First-principles data

TM gives ZnGa2SnN4 in I-4 an orientationally averaged effective hole mass (harmonic average) of 0.227 m_0.
DFT (r2SCAN) gives T-YTaO4 in I41/a (remark: doubtful) an orientationally averaged effective hole mass (harmonic average) of 2.090 m_0.
hybrid DFT (HSE06) gives Al4CO4 in Cmc21 (remark: doubtful) an orientationally averaged effective hole mass (harmonic average) of 5.348 m_0.
DFT-LDA predicts that half-Heusler TiIrAs in F-43m has an orientationally averaged effective hole mass (harmonic average) of 0.432 m_0, a modulus of rigidity (Hill average) of 67.66 GPa, a modulus of elasticity (Hill average) of 182.1 GPa, a stiffness matrix element C11 of 262.4 GPa and a stiffness matrix element C12 of 163.9 GPa.
r2SCAN+D4 predicts that Cd3SeSTe in C2221 has an orientationally averaged effective hole mass (harmonic average) of 0.258 m_0 and a mixing enthalpy with respect to I-4m2 Cd3Se2Te and I-4m2 Cd3S2Te of 0.409 meV/atom.
DFT-LDA predicts that cubic perovskite PbZrO3 (remark: doubtful) has an orientationally averaged effective hole mass (harmonic average) of 1.536 m_0.
DFT (r2SCAN) gives Cu2MnTiS4 in Fmm2 (on the lattice of Cu2MnZrS4) (remark: doubtful) an orientationally averaged effective hole mass (harmonic average) of 1.304 m_0.
DFT (PBEsol) gives Pb3O4 in Pbam (under uniaxial strain of +1% in the [100] direction) an orientationally averaged effective hole mass (harmonic average) of 0.456 m_0, an energy difference ΔE with respect to the unstrained lattice of 0.285 meV/atom and a longitudinal stress in uniaxial tension (+) or compression (−) of 0.531 GPa.
rVV10 gives Zr2SnS5Se in P3m1 an orientationally averaged effective hole mass (harmonic average) of 0.326 m_0, a modulus of rigidity (Hill average) of 22.60 GPa, a modulus of elasticity (Hill average) of 56.51 GPa, a stiffness matrix element C11 of 121.7 GPa and a stiffness matrix element C12 of 29.49 GPa.
DFT (PBEsol) gives RbNiPF6 in P3 (remark: doubtful) an orientationally averaged effective hole mass (harmonic average) of 7.301 m_0.
hybrid DFT (HSE06) predicts that ordered Cs0.5Na0.5Br in P4/nmm (biaxially strained by +0.75% in the (001) plane) (remark: doubtful) has an orientationally averaged effective hole mass (harmonic average) of 1.310 m_0.
rVV10 predicts that C10H8As3O6Ta in C2 (remark: doubtful) has an orientationally averaged effective hole mass (harmonic average) of 5.933 m_0.
DFT-LDA gives BeZn3Te3S in R3m an orientationally averaged effective hole mass (harmonic average) of 0.276 m_0.
TASK gives SrIn2P2 in R-3m an orientationally averaged effective hole mass (harmonic average) of 0.211 m_0.
DFT (r2SCAN) predicts that Rb2TeO4 in I4/mmm has an orientationally averaged effective hole mass (harmonic average) of 2.355 m_0, a modulus of rigidity (Hill average) of 37.95 GPa, a modulus of elasticity (Hill average) of 95.54 GPa, a stiffness matrix element C11 of 190.7 GPa and a stiffness matrix element C12 of 31.53 GPa.
MGGAC predicts that reidite (ZrSiO4) in I41/a has an orientationally averaged effective hole mass (harmonic average) of 1.590 m_0.
TASK gives BeCd2HgTe4 in I-42m an orientationally averaged effective hole mass (harmonic average) of 0.266 m_0.
GLLB-SC predicts that Cd3ZnS3Se in R3m has an orientationally averaged effective hole mass (harmonic average) of 0.363 m_0.
DFT (r2SCAN) gives BaSrLaFeO6 in F-43m (remark: not the ground state; doubtful) an orientationally averaged effective hole mass (harmonic average) of 1.761 m_0.
r2SCAN+rVV10 predicts that alpha-PbO in P4/nmm (+2% axial strain along [100] at fixed cross-section) (remark: doubtful) has an orientationally averaged effective hole mass (harmonic average) of 2.228 m_0.
DFT (PBEsol) predicts that Li2SrSe2 in P-3m1 has an orientationally averaged effective hole mass (harmonic average) of 0.508 m_0, a modulus of rigidity (Hill average) of 27.00 GPa, a modulus of elasticity (Hill average) of 66.06 GPa, a stiffness matrix element C11 of 72.53 GPa and a stiffness matrix element C12 of 19.70 GPa.
DFT (r2SCAN) predicts that Cd3HgS2SeTe in Amm2 (remark: doubtful: the gap is so narrow that the bands may be inverted) has an orientationally averaged effective hole mass (harmonic average) of 0.165 m_0.
MS2 predicts that Cd2MgSe2Te in Imm2 has an orientationally averaged effective hole mass (harmonic average) of 0.319 m_0.
LDA+U predicts that ZnTeO4 in P2/c (remark: doubtful) has an orientationally averaged effective hole mass (harmonic average) of 3.223 m_0.
DFT (r2SCAN) gives YSc2In3Se6 in C2/m an orientationally averaged effective hole mass (harmonic average) of 0.217 m_0, a highest Gamma-point phonon wavenumber of the calculated cell of 249.3 cm^-1 and a mixing enthalpy with respect to R-3m ScInSe2 and R-3m YInSe2 of 5.216 meV/atom.
HSE06+D3(BJ) predicts that C22H10Cl4N2 in P-1 (under an applied pressure of 1 GPa) (remark: doubtful) has an orientationally averaged effective hole mass (harmonic average) of 2.187 m_0.
DFT-LDA predicts that PbP2O6 in P-31m (under an applied pressure of 7.5 GPa) has an orientationally averaged effective hole mass (harmonic average) of 0.539 m_0.
hybrid DFT (HSE06) gives Cs2HfBr2Cl3I in Fmm2 an orientationally averaged effective hole mass (harmonic average) of 0.927 m_0 and a mixing enthalpy with respect to I4mm Cs2HfBr5I and I4mm Cs2HfCl5I of 1.067 meV/atom.
HISS predicts that SrGeF6 in Fm-3m (remark: doubtful) has an orientationally averaged effective hole mass (harmonic average) of 6.403 m_0.